the yttrium bismuth selenide YBiSe3 (space group R3m, no. 160) was studied in r2SCAN+rVV10 and r2SCAN, where its peak center of the strongest Raman line equals 82 cm⁻¹, its area percentage of the strongest Raman peak equals 36, its scattering efficiency of the strongest Raman line equals 8100 ×10⁻⁹ per cm per sr, its total Raman scattering efficiency equals 23000 ×10⁻⁹ per cm per sr and its mean optical dielectric constant equals 9.58. CsCd(NO2)3 (space group R3) was studied in r2SCAN, where its peak center of the strongest Raman line equals 124 cm⁻¹, its area percentage of the strongest Raman peak equals 18, its scattering efficiency of the strongest Raman line equals 120 ×10⁻⁹ per cm per sr, its total Raman scattering efficiency equals 660 ×10⁻⁹ per cm per sr and its mean optical dielectric constant equals 2.87. SrBi2SnO6 (space group R3) was studied in r2SCAN, where its peak center of the strongest Raman line equals 73 cm⁻¹, its area percentage of the strongest Raman peak equals 34, its scattering efficiency of the strongest Raman line equals 1200 ×10⁻⁹ per cm per sr, its total Raman scattering efficiency equals 3500 ×10⁻⁹ per cm per sr and its mean optical dielectric constant equals 5.08. Within r2SCAN+rVV10 and r2SCAN, HgO (space group P3221) is found to have a peak center of the strongest Raman line of 385 cm⁻¹, an area percentage of the strongest Raman peak of 67, a scattering efficiency of the strongest Raman line of 4300 ×10⁻⁹ per cm per sr, a total Raman scattering efficiency of 6500 ×10⁻⁹ per cm per sr and a mean optical dielectric constant of 5.71. cubic sodium tetraselenoantimonate (space group I-43m, no. 217) was studied in r2SCAN+rVV10 and r2SCAN, where its peak center of the strongest Raman line equals 206 cm⁻¹, its area percentage of the strongest Raman peak equals 59, its scattering efficiency of the strongest Raman line equals 6800 ×10⁻⁹ per cm per sr, its total Raman scattering efficiency equals 11000 ×10⁻⁹ per cm per sr and its mean optical dielectric constant equals 5.45. Within r2SCAN, AgBi2SbO6 (space group R3, no. 146) is found to have a peak center of the strongest Raman line of 160 cm⁻¹, an area percentage of the strongest Raman peak of 22, a scattering efficiency of the strongest Raman line of 530 ×10⁻⁹ per cm per sr, a total Raman scattering efficiency of 2500 ×10⁻⁹ per cm per sr and a mean optical dielectric constant of 5.51. the barium magnesium bismuth antimonide Ba2MgBiSb (space group Cmc21, no. 36) was studied in r2SCAN+rVV10 and r2SCAN, where its peak center of the strongest Raman line equals 65 cm⁻¹, its area percentage of the strongest Raman peak equals 23, its scattering efficiency of the strongest Raman line equals 1300 ×10⁻⁹ per cm per sr, its total Raman scattering efficiency equals 5900 ×10⁻⁹ per cm per sr and its mean optical dielectric constant equals 9.37. the lithium indium rhodium oxide LiInRh4O8 (space group F-43m, no. 216) was studied in r2SCAN, where its peak center of the strongest Raman line equals 626 cm⁻¹, its area percentage of the strongest Raman peak equals 43, its scattering efficiency of the strongest Raman line equals 9700 ×10⁻⁹ per cm per sr, its total Raman scattering efficiency equals 22000 ×10⁻⁹ per cm per sr and its mean optical dielectric constant equals 7.26. CdZn2Te3 (space group Cc) was studied in r2SCAN+rVV10 and r2SCAN, where its peak center of the strongest Raman line equals 120 cm⁻¹, its area percentage of the strongest Raman peak equals 30, its scattering efficiency of the strongest Raman line equals 130 ×10⁻⁹ per cm per sr, its total Raman scattering efficiency equals 440 ×10⁻⁹ per cm per sr and its mean optical dielectric constant equals 7.76. Within r2SCAN, Heusler Ni2TiGa is found to have a peak center of the strongest Raman line of 106 cm⁻¹. Within r2SCAN+rVV10 and r2SCAN, the barium tin sulfide Ba2SnS4 (space group Ama2, no. 40) is found to have a peak center of the strongest Raman line of 330 cm⁻¹, an area percentage of the strongest Raman peak of 45, a scattering efficiency of the strongest Raman line of 1300 ×10⁻⁹ per cm per sr, a total Raman scattering efficiency of 2900 ×10⁻⁹ per cm per sr and a mean optical dielectric constant of 4.71. Within r2SCAN, Tl3PO4 (space group P63) is found to have a peak center of the strongest Raman line of 86 cm⁻¹, an area percentage of the strongest Raman peak of 49, a scattering efficiency of the strongest Raman line of 450 ×10⁻⁹ per cm per sr, a total Raman scattering efficiency of 910 ×10⁻⁹ per cm per sr and a mean optical dielectric constant of 4.26.